At the r2SCAN with the gap of HSE06, with independent particles level, Ti₂Tl₂O₇ [C2/m, No. 12] shows an extinction coefficient κ of the film at a wavelength of 248 nm of 0.67 and a n_film(248 nm) of 2.65.

At the DFT-r2SCAN level, Cu interstitial at the NiGe(001)/Ge(001) interface (1.03×10¹⁴ per cm²) (remark: another sort of site lies lower; the Fermi level reaches a band edge; an idealized interface; this method failed its lab check) shows an electron Schottky barrier height of 0.36 eV and a p-type Schottky barrier height of -0.01 eV.

According to DFT-r2SCAN, Ni5Cu4 [I4/mmm] has a Ni 3d orbital occupancy per atom of 8.9, a band center ε_3d − E_F of occupied Ni states of -1.86 eV, a Cu 3d orbital occupancy per atom of 9.8 and a band center ε_3d − E_F of occupied Cu states of -3.04 eV.

According to BLYP, Ga₃CuK₂Se₆ [C2/c, No. 15] has a formation enthalpy of -0.8 eV per atom.